compound; space group; system; method; remark; result
CuFeO5P; Pnma; at a temperature of 600 K; r2SCAN+U; -; "intragrain lattice thermal conductivity along a for a grain size of 100 nm 1.5 W/m·K; grain-interior phonon thermal conductivity parallel to b at 100 nm grain size 2.7 W/m·K; c-axis lattice thermal conductivity of a single 100 nm grain 2.5 W/m·K"
AgCsPuS2Se; P2_1/m; -; r2SCAN+rVV10; -; "EFG Vzz (Cs) 5.18 ×10²¹ V/m²; EFG asymmetry (Cs) 0.94; size of the Cs NMR quadrupolar coupling CQ 0.430 MHz; position of the highest-frequency peak in the cesium NQR spectrum 0.083 MHz; EFG Vzz (Ag) -1.14 ×10²¹ V/m²; EFG asymmetry (Ag) 0.24"
CeInSe2; R-3m; -; r2SCAN+rVV10; -; "E above hull 81 meV/atom; cohesive energy per atom 4.56 eV/atom; mass density 5.61 g/cm³"
Al5As4Ga3P4; P1; -; DFT-PBEsol; -; "calculated width of the largest electronic gap close to EF 1.239 eV; calculated energy separation between the highest filled and lowest empty states 1.239 eV"
O5Sc2Sr2; C2/m; -; DFT-r2SCAN; -; "dω_max/dP 4.4 cm-1/GPa; mode Grüneisen parameter γ(ω_max) 0.48; lowest Grüneisen parameter among modes from 50 cm-1 upward -1.1; bulk modulus 67 GPa"
PaHICl; R3m; -; r2SCAN+rVV10; -; atomic volume 24 Å³/atom
CaMg30O32Zn; P4/mmm; -; DFT-r2SCAN; -; calculated band gap 5.2 eV
CoF6Rb3; C2/m; -; DFT-HSE06; -; calculated band gap 4.2 eV
Ba2YInSe5; Cmc21; -; r2SCAN + spin-orbit coupling; -; Seebeck coefficient α at 900 K without doping -614 μV K⁻¹
Ga2Ru3V; P4/mmm; -; DFT-r2SCAN; -; ΔEf -0.4 eV/atom
Ca2Ge3O8; C2/m; hole-type charge carriers; r2SCAN + spin-orbit coupling; -; "thermoelectric power (TEP) at 300 K with doping of 1e+18 per cubic centimetre 782 μV K⁻¹; thermoelectric power (TEP) at 300 K with doping of 1e+19 per cubic centimetre 584 μV K⁻¹; thermoelectric power (TEP) at 300 K with doping of 1e+20 per cubic centimetre 386 μV K⁻¹; thermoelectric power (TEP) at 300 K with doping of 1e+21 per cubic centimetre 192 μV K⁻¹"
GeSc; Pnma; neutral point defect Ge_i, cell size N_atoms = 32; DFT-HSE06; -; density of states within about 0.4 eV of the Fermi energy 0.383 states/eV per atom
amorphous HfMgZrOx (Hf:Mg:Zr = 50:28:22); -; -; r2SCAN+rVV10; a learned potential made the glass; "Cahill-Pohl minimum thermal conductivity at 300 K 0.99 W/m·K; Cahill-Pohl lower limit to the thermal conductivity at high T 1.1 W/m·K; longitudinal speed of sound 5.21 km s⁻¹; shear wave velocity 2.72 km s⁻¹"
AgAuGe2La2; P-6m2; -; DFT-r2SCAN; -; "imaginary part of the dielectric constant due to interband transitions at 0.5 eV 12; imaginary part of the dielectric constant due to interband transitions at 0.75 eV 7.0; imaginary part of the dielectric constant due to interband transitions at 1 eV 37; imaginary part of the dielectric constant due to interband transitions at 1.25 eV 36; imaginary part of the dielectric constant due to interband transitions at 1.5 eV 26; imaginary part of the dielectric constant due to interband transitions at 2 eV 14"
olivine-type Al2MgS4; -; point defect Si_Al, multiplicity 4, Wyckoff letter c, fractional position 0.41, 0.25, 0.91; r2SCAN with HSE06 band edges; further charges may be stable; "(1+/1-) thermodynamic transition level above the valence band edge 3.24 eV; (1+/1-) thermodynamic transition level below the conduction band edge 0.83 eV"
PtSe2 monolayer in contact with Sc(0001); -; -; r2SCAN+rVV10; the sheet didn't stay whole; "unrelaxed work of adhesion 3.70 J/m²; interface distance d 1.96 angstrom; work function Φ of the contact 3.65 eV; sheet-induced vacuum level shift 1.44 eV"
Ba4Ca2Sr3; C2/m; -; DFT-r2SCAN; -; "closest Ba–Ca contact distance 4.18 angstrom; closest Sr–Ca contact distance 4.19 angstrom; dNN(Sr–Sr) 4.24 angstrom; closest Ba–Sr contact distance 4.31 angstrom"
Fe3Ni2Pt2; C2/m; -; DFT-r2SCAN; metallic, and in good metals electrons carry most of the heat; "K/μ 3.19; longitudinal sound velocity 4.82 km s⁻¹; transverse elastic wave velocity vt 2.27 km s⁻¹; average elastic wave velocity vm 2.55 km s⁻¹; Debye temperature θD 325 K; minimum lattice thermal conductivity 0.96 W/m·K"
K3Ge(OH)S3·H2O; P-1; Sb on Ge's site, in equilibrium with the phases into which the crystal would decompose; r2SCAN with HSE06 band edges; further charges may be stable; defect formation energy E^f for a mid-gap Fermi level 1.53 eV
C4Fe4GdSr; P4/mmm; -; DFT-r2SCAN; -; "magnetization 0.65 T; DOS spin polarization at EF -3 %"
Cu2SSe2Sn; Cmc2_1; -; r2SCAN + spin-orbit coupling; The undoped crystal's own electrons and holes change the coefficient by 10 μV/K or more up to 10¹⁹ per cm³ at 300 K, up to 10²⁰ at 600 K and up to 10²⁰ at 900 K, and the second set's often at heavier doping and lower temperature too. Those values, of which some even have their sign reversed, hang on the gap, and on giving electrons and holes the same relaxation time. r2SCAN usually makes a gap too narrow. HSE06 gives these bands a gap of 0.43 eV; "undoped Seebeck coefficient at 300 K in the density-of-states scattering model -83 μV K⁻¹; undoped Seebeck coefficient at 600 K in the density-of-states scattering model -55 μV K⁻¹; undoped Seebeck coefficient at 900 K in the density-of-states scattering model -42 μV K⁻¹"
BiS2; C2/m; 2 GPa; DFT-HSE06; -; calculated lowest direct bandgap 1.909 eV
C3Lu4; I-43d; -; DFT-PBEsol; -; lowest optical phonon frequency at Γ (imaginary shown as negative) 66.70 cm^-1
GaIrNb; P-62m; -; DFT-HSE06; doubtful: it includes the strain energy of another functional's geometry; ΔEf -0.7 eV/atom